First-principles data

crystal; symmetry; theory; result
Ba₂SeSI₂; C2; HSE; "cell volume V 466.2 Å³; number of atoms in the cell 12"
SrMg₂Sb₂O₈; P3̄; r²SCAN; "conventional cell volume 224.2 Å³; number of formula units Z 1; volume per atom 17.25 Å³"
anticotunnite dimagnesium silicide; -; GGA-PBEsol; conventional cell volume (12 atoms) 232.7 Å³
ferric niobate (FeNbO₄); P2₁2₁2₁; r2SCAN+U; "volume of the conventional unit cell 264.2 Å³; number of formula units Z 4"